DFT results

CsRbTc2Br6 (cesium rubidium technetium bromide) in Fm-3m, No. 225 / DFT (r2SCAN) / density 4.45 g/cm³ / energy above competing phases 233 meV/atom / cohesive energy 3.17 eV/atom
LuPdN (lutetium palladium nitride) in P4/mmm, No. 123 / DFT-PBE / density 10.78 g/cm³ / energy above competing phases 229 meV/atom / cohesive energy 5.33 eV/atom / states at Fermi level 0.39 per eV per atom
NiFeF5 (nickel iron fluoride) in C2, No. 5 / r2SCAN+U / density 4.32 g/cm³ / energy above competing phases 55 meV/atom
PbCoF8 (lead cobalt fluoride) in R-3, No. 148 / DFT (r2SCAN) / density 5.95 g/cm³ / cohesive energy 3.31 eV/atom